Simulation summary

HSE06 gives TiGaBr6 in R-3 an atomic volume of 27.5 A^3/atom.
r2SCAN gives NbGe2 in Fddd an atomic volume of 16.3 A^3/atom.
r2SCAN gives AgCd2AlTe4 in I-42m an atomic volume of 32.9 A^3/atom.
PET-OMAD-S (machine-learned potential) gives Y3PSb2 in C2/m an atomic volume of 26.2 A^3/atom.
MS0 gives Cs2TiI6 double perovskite an atomic volume of 45.1 A^3/atom.
r2SCAN predicts that HgMoNi2 in P4/mmm has an atomic volume of 14.1 A^3/atom.
PBEsol gives Ti2NbAu2B4 in P-3m1 an atomic volume of 11.6 A^3/atom.
r²SCAN+rVV10 gives C12H15N3S2 in Cc an atomic volume of 9.6 A^3/atom.
PET-OMAD-S+D3(BJ) (machine-learned potential) gives C18H12Br4 in P-1 (-1.2% equibiaxial strain in (001)) an atomic volume of 11.6 A^3/atom.
r²SCAN+rVV10 gives BiMo2O7 in Cmcm an atomic volume of 13.5 A^3/atom.
r²SCAN+rVV10 predicts that La4YTe7 in Cm has an atomic volume of 35.4 A^3/atom.
PBEsol predicts that InGaAlN3 in P3m1 (+1% [0001] uniaxial strain) has an atomic volume of 12.5 A^3/atom.